Computed values

Formula & Symmetry & System & Theory & Remark & Result \\
\hline
SrHg3 & P63/mmc & (10-10) surface, ending in Sr over Hg & r²SCAN & - & E_vac − EF 2.85 eV \\
LiBrF4 & I-4 & - & DFT-LDA & - & average high-frequency dielectric constant 2.261; directionally averaged long-wavelength refractive index 1.504; birefringence Δn (ne − no) -0.262 \\
double perovskite RuCoLa2O6 & - & - & r²SCAN+U & - & energy above the ground-state hull 0.0 meV atom⁻¹; density 7.08 g/cm3 \\
ordered AgGaTe0.5S1.5 & C2, monoclinic & (101) face & r²SCAN+rVV10 & perhaps lowered by a distortion & γ_surf 0.55 J m-2 \\
CoZr3Ge2 & Pnma, orthorhombic & - & r²SCAN & - & maximum ρλ over the transport axes 70.3 ×10⁻¹⁶ Ω m² \\
Co8Mo & I4/mmm, tetragonal & - & r²SCAN & - & interband imaginary permittivity ε″ at 0.5 eV 83; interband imaginary permittivity ε″ at 0.75 eV 61; interband imaginary permittivity ε″ at 1 eV 43; interband imaginary permittivity ε″ at 1.25 eV 39; interband imaginary permittivity ε″ at 1.5 eV 41; interband imaginary permittivity ε″ at 2 eV 33 \\
Hf3N2 & R-3c, rhombohedral & - & r²SCAN & - & elastic tensor component C11 408 GPa; elastic tensor component C12 138 GPa; elastic tensor component C13 126 GPa; elastic tensor component C33 419 GPa; elastic tensor component C44 137 GPa; elastic tensor component C14 0.0 GPa \\
SnHgCu2TeSe3 & Cm, monoclinic & - & HISS & - & volume per atom 25.9 Å³/atom \\
V4MnO12 & P1, triclinic & - & HSE & - & calculated VBM–CBM gap 2.99 eV \\
HfCeK2S4 & P2/m, monoclinic & - & r²SCAN+rVV10 & - & volume per atom 24.7 Å³/atom \\
In4Zn3AuBa2 & P-4m2, tetragonal & - & r²SCAN & - & Fermi-level density of states g(EF) in the presence of SOC 0.46 per eV per atom \\
AlIrTh & P-62m, hexagonal & - & SevenNet-0 (machine-learned potential) & - & volume per atom 20.9 Å³/atom \\